Formula  Space group  Theory  B0 [GPa]
Zr3Tc2Zn  #123  DFT-r2SCAN  144
Y2ZnIn2  C2/m  DFT-r2SCAN  68
Fe2NiRuP2  #26  DFT-r2SCAN  219
Sr2CaAu  #63  DFT-r2SCAN  20